Computed values

DFT-HSE06 predicts that Ir2 Ta1 V1 in I-4m2, #119 has a lowest optical phonon at the zone centre (negative if imaginary) of 115.4 cm⁻¹.

r2SCAN+rVV10 predicts that Ba3Cu2As4 in C2/m has a shear modulus of 29.5 GPa, a Young's modulus of 74.4 GPa, a Poisson ratio of 0.26, a density of 5.90 g/cm³, a hydrostatic bulk modulus of 50.3 GPa and a universal anisotropy index of 0.30.

DFT-PBEsol gives Al6 B1 N8 Sc1 in P3m1, #156 an electron effective mass of 1.20 m_e.

r2SCAN+rVV10 predicts that spinel Yb2CdSe4 has a nearest neighbours (Cd–Se) of 2.64 Å and a nearest neighbours (Yb–Se) of 2.82 Å.

HSE12 gives an Ag1 Zn4(001) slab in I4/mmm, #139 (9.6 Å film) a computed band gap of 0.00 eV.

DFT-r2SCAN gives Cu3 Mo1 Zr4 in P4/mmm, #123 a states at the Fermi level per eV per atom of its element (Zr 4d) of 0.77, a states at the Fermi level per eV per atom of its element (Mo 4d) of 0.98 and a states at the Fermi level per eV per atom of its element (Cu 3d) of 0.12.

DFT-r2SCAN gives magnesium tin nitride in R-3m, #166 an energy above competing phases of 65 meV/atom.

DFT-PBEsol gives Mn1 Pt4 Sc1 in F-43m, #216 a formation energy of -0.52 eV/atom.

DFT-r2SCAN gives Au1 Pt1 Zr1 in I4mm, #107 an electrons per atom (filled shells, Zr 4d) of 3.0, a band centre from the Fermi level (filled shells, Zr 4d) of -3.15 eV, an electrons per atom (filled shells, Pt 5d) of 9.0, a band centre from the Fermi level (filled shells, Pt 5d) of -3.43 eV, an electrons per atom (filled shells, Au 5d) of 9.5 and a band centre from the Fermi level (filled shells, Au 5d) of -5.23 eV.

r2SCAN+rVV10 gives As2 Be1 K4 in R-3m, #166 a shear modulus of 8.1 GPa, a Young's modulus of 21.2 GPa, a Poisson ratio of 0.31, a density of 2.22 g/cm³, a hydrostatic bulk modulus of 18.2 GPa and a universal anisotropy index of 2.4.

r2SCAN with HSE06 band edges gives substitutional niobium on the titanium site (NbTi) in double perovskite lanthanum zinc titanate (remark: further charges may be stable) a unpaired electrons (charge +1) of 0.00 and a unpaired electrons (charge 0) of 1.

r2SCAN+rVV10 gives Ac1 Cl1 H1 I1 in R3m, #160 (at 300 K) a lattice thermal conductivity within one 100 nm grain (a) of 3.8 W/(m K), a lattice thermal conductivity within one 100 nm grain (b) of 3.8 W/(m K) and a lattice thermal conductivity within one 100 nm grain (c) of 0.45 W/(m K).